Calculated properties

CsV3O(PO4)(P2O7)2 (space group Cm, #8)
functional: DFT-HSE06
max. abs. magnetic moment per V atom (within atomic spheres): 0.81 μB

Sc6FeSb2 (space group P-62m, #189)
functional: DFT-r2SCAN
reflectance (λ = 450 nm): 40 %
reflectance (λ = 550 nm): 43 %
reflectance (λ = 633 nm): 45 %
reflectance (λ = 650 nm): 46 %